Simulation summary

Within r2SCAN meta-GGA, the potassium tin iodide K2SnI6 (P21/c) is found to have a cell volume of 767.8 Å³ and a number of formula units Z of 2.

BeGaSiN3 (Cc) was studied in HSE06 hybrid DFT, where its cell volume (24 atoms) equals 221.5 Å³.

La4Th (R-3m) was studied in r2SCAN meta-GGA, where its cell volume (hexagonal axes, Z = 3) equals 535.9 Å³.

Sc2FeRu3 (R-3m) was studied in r2SCAN meta-GGA, where its cell volume (hexagonal axes) equals 284.2 Å³ and its number of formula units Z equals 3.